monoclinic Mn2Pd3O8 (space group C2/m) | r2SCAN+U | unit-cell volume (26 atoms): 305.8 Å³
tetragonal CuFeCrO4 (space group P4122) | r2SCAN+U | volume of the unit cell: 290.1 Å³ | number of formula units Z: 4
monoclinic La4Ti3O12 (space group P21/c) | r2SCANh | unit cell volume: 497.8 Å³ | number of atoms in the cell: 38
monoclinic Hf4PtSi5 (space group C2/m) | r²SCAN | volume of the unit cell: 661.6 Å³ | number of atoms in the cell: 40
orthorhombic Nb5VMoMn (space group Amm2) | PBEsol | volume of the conventional unit cell (16 atoms): 252.4 Å³
tetragonal CsO2 (space group I4/mmm) | BLYP | volume of the conventional unit cell: 155.5 Å³ | number of formula units Z: 2
monoclinic Ta5Nb3N6 (space group C2/m) | PET-OMat-S (machine-learned potential) | volume of the conventional unit cell: 337.8 Å³ | number of formula units Z: 2 | volume per atom: 12.06 Å³
SnP2 (space group Pa-3) | TM | conventional cell volume: 247.3 Å³ | number of atoms in the cell: 12